Computed values

Task: estimate the PBE result for Lu$_{3}$Y$_{2}$P$_{4}$ in P-3m1.
Answer: maximum local magnetic moment 0.07 μ_B, magnetic polarization J 0.03 T, unsigned degree of spin polarisation at E$_{F}$ 33 % and E(lowest non-FM order) − E(FM) 5 meV per magnetic atom

Task: estimate the r2SCAN+U result for BaMnO$_{2}$ in Pna2$_{1}$.
Answer: maximum local magnetic moment 3.93 μ_B, magnetic polarization J 0.00 T and E(lowest non-FM order) − E(FM) -68 meV per magnetic atom

Task: estimate the r2SCAN+rVV10 result for ThMn$_{2}$AsN in Cmcm.
Answer: maximum local magnetic moment 3.84 μ_B, magnetic polarization J 0.02 T, unsigned degree of spin polarisation at E$_{F}$ 58 % and E(lowest non-FM order) − E(FM) -137 meV per magnetic atom

Task: estimate the r2SCAN+rVV10 result for LaCuAcO$_{4}$ in I4mm.
Answer: maximum local magnetic moment 0.50 μ_B, magnetic polarization J 0.00 T and E(lowest non-FM order) − E(FM) -96 meV per magnetic atom

Task: estimate the r²SCAN result for Ni2RhPd2 in I4mm.
Answer: maximum local magnetic moment 1.04 μ_B, magnetic polarization J 0.63 T, unsigned degree of spin polarisation at E$_{F}$ 67 % and E(lowest non-FM order) − E(FM) 10 meV per magnetic atom

Task: estimate the r2SCAN+U result for TlCrF$_{3}$ in I4/mcm.
Answer: maximum local magnetic moment 3.09 μ_B, magnetic polarization J 0.00 T and E(lowest non-FM order) − E(FM) -4 meV per magnetic atom

Task: estimate the r²SCAN result for EuAgP in P6$_{3}$/mmc.
Answer: maximum local magnetic moment 6.86 μ_B, magnetic polarization J 1.23 T, unsigned degree of spin polarisation at E$_{F}$ 100 % and E(lowest non-FM order) − E(FM) 9 meV per magnetic atom

Q: What does r²SCAN give for OsNF5 in P-1?
A: The maximum local magnetic moment is 1.13 μ_B, the magnetic polarization J is 0.00 T and the E(lowest non-FM order) − E(FM) is -39.5 meV per magnetic atom.